Calculated properties

At the r2SCAN+U level, MgNb₂V₂O₈ (C2) shows a dE_g/dP of 5.4 meV/GPa, a calculated derivative of the band gap with respect to ln V of -0.43 eV, a calculated a_V (lowest direct gap) of -0.39 eV, a logarithmic volume derivative of the magnetic moment of 0.18 and a bulk modulus B of 79.9 GPa.
According to r2SCAN+U, KCrF₆ (R-3) has a dE_g/dP of -30.7 meV/GPa, a calculated derivative of the band gap with respect to ln V of 0.62 eV, a calculated a_V (lowest direct gap) of 0.62 eV, a logarithmic volume derivative of the magnetic moment of 0.01 and a bulk modulus B of 20.3 GPa.
According to r2SCAN, Na₃Ir(NO₂)₆ (R-3m) has a dE_g/dP of -21.3 meV/GPa, a calculated derivative of the band gap with respect to ln V of 0.81 eV, a calculated a_V (lowest direct gap) of 0.79 eV and a bulk modulus B of 38.1 GPa.
According to r2SCAN, CaMnOS (Cmc2₁) has a dE_g/dP of -40.8 meV/GPa, a calculated derivative of the band gap with respect to ln V of 2.98 eV, a calculated a_V (lowest direct gap) of 2.64 eV, a logarithmic volume derivative of the magnetic moment of 0.18 and a bulk modulus B of 73.1 GPa.
According to r2SCAN+rVV10, Ba₂OSe (Pmn2₁) has a dE_g/dP of -31.4 meV/GPa, a calculated derivative of the band gap with respect to ln V of 1.53 eV, a calculated a_V (lowest direct gap) of 1.53 eV and a bulk modulus B of 48.6 GPa.
At the r2SCAN+rVV10 level, leiteite ZnAs₂O₄ shows a dE_g/dP of -33.8 meV/GPa, a calculated derivative of the band gap with respect to ln V of 1.32 eV, a calculated a_V (lowest direct gap) of 2.37 eV and a bulk modulus B of 39.2 GPa.
According to r2SCAN, Ba₂Fe₂OS₂F₂ (I4/mmm) has a dE_g/dP of -7.1 meV/GPa, a calculated derivative of the band gap with respect to ln V of 0.52 eV, a calculated a_V (lowest direct gap) of 0.52 eV, a logarithmic volume derivative of the magnetic moment of 0.11 and a bulk modulus B of 73.5 GPa.
At the r2SCAN level, Sr2BN2Cl (Pnma) shows a dE_g/dP of 67.7 meV/GPa, a calculated derivative of the band gap with respect to ln V of -3.85 eV, a calculated a_V (lowest direct gap) of -3.94 eV and a bulk modulus B of 56.9 GPa.
According to r2SCAN+U+rVV10, K2Co(CO3)2·4H2O (P21/c) has a dE_g/dP of 21.4 meV/GPa, a calculated derivative of the band gap with respect to ln V of -0.63 eV, a calculated a_V (lowest direct gap) of 0.51 eV, a logarithmic volume derivative of the magnetic moment of -0.01 and a bulk modulus B of 29.4 GPa.
At the r2SCAN+U level, CaCrF₆ (R-3) shows a dE_g/dP of -54.0 meV/GPa, a calculated derivative of the band gap with respect to ln V of 0.53 eV, a calculated a_V (lowest direct gap) of 0.40 eV, a logarithmic volume derivative of the magnetic moment of -0.01 and a bulk modulus B of 9.8 GPa.
According to r2SCAN+rVV10, Cu2InGaTe4 (I-4) has a dE_g/dP of 75.6 meV/GPa, a calculated derivative of the band gap with respect to ln V of -4.15 eV, a calculated a_V (lowest direct gap) of -4.15 eV and a bulk modulus B of 54.8 GPa.
According to r2SCAN, BaLa₂RuO₇ (P2₁/c) has a dE_g/dP of -0.2 meV/GPa, a calculated derivative of the band gap with respect to ln V of 0.02 eV, a calculated a_V (lowest direct gap) of 0.14 eV, a logarithmic volume derivative of the magnetic moment of 0.13 and a bulk modulus B of 97.3 GPa.